Computed values

[WC] Ba2Pt2Au2BiAsSb2 [Pm] (remark: doubtful: it includes the strain energy of another functional's geometry): ΔE_mix vs. P21/m BaPtAuBiSb and P21/m BaPtAuAsSb = 12.36 meV atom⁻¹